Calculated properties

Compound  Space group  Case  Method  (0/-) thermodynamic transition level above the valence band edge [eV]  (0/-) thermodynamic transition level below the conduction band edge [eV]  (-/3-) thermodynamic transition level above the valence band edge [eV]  (-/3-) thermodynamic transition level below the conduction band edge [eV]
monoclinic HfO2  P21/c  Mg_Hf–Y_Hf center  HSE06  1.02  4.66  1.60  4.08